DFT results

orthorhombic TiGe$_2$(111) on an orthorhombic Sr$_2$Ge(100) substrate
functional: r2SCAN+rVV10
remark: this method failed a lab check: work of separation
work of separation W$_{sep}$: 1.47 J/m²

Mg3NiO4 (Pm-3m)
functional: harmonic phonons in HSE06 (as a correction to r2SCAN's, with PBEsol+U's Born charges)
one-dimensional root-mean-square displacement of oxygen at 298 K (HSE06): 0.063 Å
centroid of the O partial phonon DOS (HSE06): 445 cm-1

cristobalite-like germanium(IV) selenide (I$\bar{4}$2d, #122), F$_{Se}$ defect, at the chemical potential limit most favorable to the defect
functional: r2SCAN+rVV10 with HSE06 band edges
formation energy (charge +1, Fermi level at VBM): 0.26 eV
formation energy (charge 0, Fermi level at VBM): 1.12 eV
formation energy (charge -1, Fermi level at VBM): 2.33 eV

intermetallic Ni$_2$AuGa (P4/mmm, #123)
functional: r2SCAN meta-GGA
V$_{zz}$ at the Ni nucleus: -3.63 ×10²¹ V/m²
quadrupole asymmetry parameter for nickel: 0.26
magnitude of the Ni quadrupole coupling constant: 14.2 MHz
highest-frequency Ni NQR line: 7.18 MHz
V$_{zz}$ at the Ga nucleus: -0.99 ×10²¹ V/m²
quadrupole asymmetry parameter for gallium: 0.00